Computed values

Crystal, Space group, Theory, Result
Ge2TeS2, Cc, r2SCAN+rVV10, magnetic moment 0.00 μB/formula unit
FeCl3, P312, r2SCAN+U+rVV10, total magnetic moment 0.00 μB per formula unit